Q: What does mBEEF give for Ti₂VSi₃ in No. 38?
A: The volume of the conventional unit cell (12 atoms) is 165.3 Å³.

Task: estimate the vdW-DF3-opt2 result for A15 trimolybdenum silicide in No. 223.
Answer: volume of the conventional unit cell 116.6 Å³ and number of atoms in the cell 8

Task: estimate the DFT (PBEsol) result for GaB3SbP3 in R3m.
Answer: volume of the conventional unit cell (hexagonal axes, Z = 3) 360.4 Å³

Q: What does PET-MAD-S 1.6 (machine-learned potential) give for MoNbRu₂ in No. 123?
A: The volume of the conventional unit cell is 60.79 Å³ and the number of formula units Z is 1.

Task: estimate the PET-MAD-S 1.6 (machine-learned potential) result for PtAu3 in P-6m2.
Answer: volume of the conventional unit cell 68.49 Å³ and number of formula units Z 1

Task: estimate the r2SCAN meta-GGA result for Mg₂Tl in No. 189.
Answer: volume of the conventional unit cell 205.8 Å³ and number of formula units Z 3

Task: estimate the r2SCAN+SOC result for Y₄ZrN₅ in No. 87.
Answer: volume of the conventional unit cell 279.9 Å³ and number of atoms in the cell 20

Q: What does SevenNet-l3i5 (machine-learned potential) give for fluorite-type AuGa₂?
A: The volume of the conventional unit cell is 240.3 Å³, the number of formula units Z is 4 and the volume per atom is 20.02 Å³.

Task: estimate the r2SCANh result for manganese tetrafluoride in No. 109.
Answer: volume of the conventional unit cell 225.8 Å³ and number of atoms in the cell 20

Q: What does r2SCAN meta-GGA give for Y₃Pa₃Ge₂Si₉ in No. 25?
A: The volume of the conventional unit cell is 331.8 Å³ and the number of atoms in the cell is 17.

Task: estimate the r2SCAN+SOC result for CsNa2SbS4 in I-42m.
Answer: volume of the conventional unit cell 481.5 Å³, number of atoms in the cell 16 and volume per atom 30.10 Å³

Q: What does r2SCANh give for Cu₁₅RhB₁₆Se₁₆S₁₆ in No. 1?
A: The volume of the conventional unit cell (64 atoms) is 992.6 Å³.

Task: estimate the PET-OMat-S (machine-learned potential) result for potassium azide in No. 166.
Answer: volume of the conventional unit cell (hexagonal axes, 12 atoms) 255.5 Å³

Q: What does r2SCAN+rVV10 give for calcium magnesium oxide in No. 129?
A: The volume of the conventional unit cell (8 atoms) is 100.3 Å³.

Q: What does r2SCAN meta-GGA give for TlSe-type In₀.₅Ga₀.₅Te in No. 140?
A: The volume of the conventional unit cell is 494.6 Å³ and the number of atoms in the cell is 16.

Task: estimate the HSE06 hybrid DFT result for Pb₃GeS₄ in No. 160.
Answer: volume of the conventional unit cell (hexagonal axes) 625.2 Å³ and number of atoms in the cell 24

Q: What does DFT (PBEsol) give for ordered MgSe₀.₂Te₀.₈ in No. 160?
A: The volume of the conventional unit cell (hexagonal axes) is 955.7 Å³ and the number of atoms in the cell is 30.

Q: What does mBEEF give for Ti3GaB in Pm-3m?
A: The volume of the conventional unit cell is 75.31 Å³ and the number of atoms in the cell is 5.

Q: What does DFT (PBE) give for 10H-silicon carbide in No. 156?
A: The volume of the conventional unit cell is 209.9 Å³ and the number of formula units Z is 10.

Task: estimate the r2SCAN meta-GGA result for Sr8ScHfV6O24 in Pm-3m.
Answer: volume of the conventional unit cell (40 atoms) 475.2 Å³

Q: What does revPBE+D3 give for strontium in No. 225?
A: The volume of the conventional unit cell is 211.0 Å³ and the number of atoms in the cell is 4.

Q: What does optB88-vdW give for ordered TiCl₁.₅I₁.₅ in No. 6?
A: The volume of the conventional unit cell is 242.9 Å³ and the number of atoms in the cell is 8.

Q: What does DFT (PBE) give for Sc₃SN₂ in No. 71?
A: The volume of the conventional unit cell (Z = 2) is 163.1 Å³ and the volume per atom is 13.60 Å³.

Task: estimate the PET-OMat-S (machine-learned potential) result for RuNi₄ in No. 71.
Answer: volume of the conventional unit cell (10 atoms) 114.1 Å³